Calculated properties

Q: What does HSE06 give for Ag₂F₆Hf (space group P4₂/mnm)?
A: The calculated bandgap energy is 4.3 eV.

Q: What does r2SCAN give for CaMg₂Ni₉ (space group R3̄m)?
A: The calculated bandgap energy is 0.0 eV.

Task: estimate the HSE06 result for O₈Pa₃Th (space group R3̄m).
Answer: calculated bandgap energy 1.2 eV

Task: estimate the HSE06 result for BaSr2AlO4F (space group I4/mcm) (-2.4% biaxial strain in the (110) plane, other dimensions held).
Answer: calculated bandgap energy 6.2 eV

Q: What does r2SCAN give for Ag₃CaIn₂ (space group P6₃/mmc)?
A: The calculated bandgap energy is 0.0 eV.

Q: What does r2SCAN give for RbZn4P3 (space group R-3m) (on the lattice of KZn4P3)?
A: The calculated bandgap energy is 0.6 eV.

Q: What does HSE06 give for Ca₂LiN₃Si (space group P2₁/c)?
A: The calculated bandgap energy is 4.0 eV.

Q: What does GW (G₀W₀@r2SCAN) give for ordered Ag₂GeS₂Te₀.₅Se₀.₅ (space group Cm) (under biaxial strain of -1% in the (001) plane)?
A: The calculated bandgap energy is 1.3 eV.

Q: What does MS-PBEl give for Au₄HfMg₃ (space group P4/mmm)?
A: The calculated bandgap energy is 0.0 eV.

Task: estimate the HSE06 result for C₅GeSn₆ (space group P3m1).
Answer: calculated bandgap energy 0.0 eV

Task: estimate the HSE06+D3(BJ) result for C₃H₅NO₂ (space group P1̄).
Answer: calculated bandgap energy 7.1 eV

Q: What does OFR2 give for TiIr (space group Cmcm)?
A: The calculated bandgap energy is 0.0 eV.
Measurements on TiIr (phase not stated) find a band gap of 0 eV (a metal, no gap).

Task: estimate the HSE06 result for CuSb₂Sn (space group I4̄2d) (+1.5% equibiaxial strain in (001), other strain components zero).
Answer: calculated bandgap energy 0.0 eV

Q: What does r2SCAN give for Ir₄Si₄Sr₃ (space group Immm)?
A: The calculated bandgap energy is 0.0 eV.

Task: estimate the LDA+SOC result for CSi₃ (space group P6̄m2).
Answer: calculated bandgap energy 0.0 eV

Task: estimate the PBEsol result for PtGaAl (space group F-43m).
Answer: calculated bandgap energy 0.0 eV

Q: What does B3LYP give for CrH₆Na₃ (space group C2/m)?
A: The calculated bandgap energy is 4.7 eV.

Task: estimate the HSE06 result for F₂Li₅PS₄ (space group Amm2).
Answer: calculated bandgap energy 3.3 eV

Q: What does HSE06 give for Ca₂HK₂NaO₂₀Si₇Ti (space group P1̄)?
A: The calculated bandgap energy is 5.4 eV.

Task: estimate the HSE06+D3 result for BrCd (space group P6₃/mmc).
Answer: calculated bandgap energy 2.3 eV

Task: estimate the HSE06 result for Br₆InNpPb (space group P3̄1c).
Answer: calculated bandgap energy 3.5 eV

Q: What does GW (G₀W₀@r2SCAN) give for O₆PbSr₂Ti (space group R3̄)?
A: The calculated bandgap energy is 3.2 eV.

Task: estimate the HSE06 result for HfMgN₂ (space group R3̄m) (under uniaxial strain of -1.5% in the [0001] direction).
Answer: calculated bandgap energy 1.8 eV

Q: What does HSE06 give for CsScSeTe (space group P6₃mc)?
A: The calculated bandgap energy is 1.6 eV.